Formula; Symmetry; System; Functional; Remark; Result
Mg2CdZnS4; I-42m, #121; V_Cd defect; HSE06; further charges may be stable; "transition level above valence band (+2/0) 1.02 eV; transition level below conduction band (+2/0) 2.43 eV; transition level above valence band (0/-2) 1.46 eV; transition level below conduction band (0/-2) 2.00 eV"
Aurivillius-phase SrBi2Nb2O9; Cmc21, #36; V_Nb defect; DD-RSH-CAM; -; "transition level above valence band (+1/0) 1.44 eV; transition level below conduction band (+1/0) 2.90 eV; transition level above valence band (0/-1) 1.72 eV; transition level below conduction band (0/-1) 2.62 eV; transition level above valence band (-1/-2) 2.38 eV; transition level below conduction band (-1/-2) 1.96 eV"
BaY2Si2O7F2; P-1; K on Ba's site; r2SCAN with HSE06 band edges; further charges may be stable; "transition level above valence band (0/-1) 1.36 eV; transition level below conduction band (0/-1) 5.57 eV"
fergusonite LuNbO4; C2/c; Ce on Lu's site; HSE06; -; "transition level above valence band (+1/0) 2.88 eV; transition level below conduction band (+1/0) 2.35 eV"
BiO(IO3); Pca21; Bi vacancy; HSE06; further charges may be stable; "transition level above valence band (+2/+1) 0.45 eV; transition level below conduction band (+2/+1) 3.10 eV; transition level above valence band (+1/-3) 1.28 eV; transition level below conduction band (+1/-3) 2.27 eV"
Zr3O3N2; Cmcm; interstitial Zr; r2SCAN with HSE06 band edges; further charges may be stable; "transition level above valence band (+4/+3) 2.54 eV; transition level below conduction band (+4/+3) 1.54 eV; transition level above valence band (+3/+2) 2.88 eV; transition level below conduction band (+3/+2) 1.20 eV; transition level above valence band (+2/+1) 2.92 eV; transition level below conduction band (+2/+1) 1.16 eV"
laurionite-type Ba(OH)I; -; V_O defect; HSE06; -; "transition level above valence band (+2/0) 1.53 eV; transition level below conduction band (+2/0) 3.75 eV"
monoclinic ZrO2; -; C_O–Ta_Zr pair; PBE0; -; transition level above valence band (+5/-1) 3.08 eV